DFT results

## CsIBr2 [R-3m, rhombohedral]
DFT (PBEsol) results
mean electron mass: 0.70 electron masses

## BaScMg2 [P4/mmm]
r2SCAN meta-GGA results
states at the Fermi level per eV per atom of its element (Ba 5d): 1.05
states at the Fermi level per eV per atom of its element (Sc 3d): 1.22

## TlAcO3 [P2_1/m, monoclinic]
HSE06 hybrid DFT results
theoretical band gap: 2.42 eV

## NiMnS4 [Imma, orthorhombic]
r2SCAN meta-GGA results
quadrupole coupling size (Mn): 8.12 MHz
highest NQR line (Mn): 2.17 MHz

## Nb2Te9 [P-1, triclinic]
HSE06 hybrid DFT results
theoretical least direct gap: 1.02 eV
theoretical band gap with spin-orbit coupling: 0.91 eV
theoretical least direct gap with spin-orbit coupling: 1.00 eV

## Chevrel-phase YMo6Se8
r2SCAN meta-GGA results
bulk modulus: 80 GPa

## LaCuSi [P6_3/mmc, hexagonal]
r2SCAN meta-GGA results
states at the Fermi level: 0.29 per eV per atom

## Bi2Se3 [C2/m, monoclinic], substitutional Pb impurity at the Bi site, most favourable growth environment for this defect, position 4i, (x, y, z) = (0.23, 0, 0.7)
r²SCAN+rVV10 with HSE06 band edges results
formation energy with Fermi level in mid gap: 1.28 eV

## CoNi2P [P-4, tetragonal]
r²SCAN+rVV10 results
remark: the magnetic order is undecided
largest atomic moment: 1.72 μB
magnetisation: 0.22 T
size of the spin polarisation at Fermi level: 10 %
lead of parallel spins over the best other order: -2 meV per magnetic atom

## ZrCoAl [Pnma, orthorhombic]
r2SCAN meta-GGA results
volume: 15.6 Å³ per atom

## Li2Al2Si3O10·2H2O [Fdd2]
r2SCAN meta-GGA results
vibrational free energy (50 K): 129 meV/atom
vibrational free energy (100 K): 128 meV/atom
vibrational free energy (200 K): 121 meV/atom
vibrational free energy (298 K): 109 meV/atom
vibrational free energy (600 K): 42 meV/atom
vibrational free energy (1000 K): -95 meV/atom

## Hg3CdH4 [Immm, orthorhombic]
r²SCAN+rVV10 results
field gradient Vzz (Cd): 19.9 ×10²¹ V/m²
field gradient's asymmetry (Cd): 0.34
field gradient Vzz (H): 3.21 ×10²¹ V/m²
field gradient's asymmetry (H): 0.00
quadrupole coupling size (H): 0.222 MHz
highest NQR line (H): 0.166 MHz